First-principles data

According to PET-MAD-S 1.6 (machine-learned potential), As2BiK4Mg4Sb [I4mm, #107] has a volume of 29.5 Å³/atom.

At the r2SCAN level, vanadium molybdenum selenide (V3Mo7Se18) [R-3m, #166] shows a volume of 20.9 Å³/atom.

According to r2SCAN, intermetallic TaNb3Ni2 [Fmm2, #42] has a volume of 15.6 Å³/atom.

According to PET-OMAD-S (machine-learned potential), Ag2CdHg3Ga2S8 [P1] (at 8 GPa) has a volume of 20.1 Å³/atom.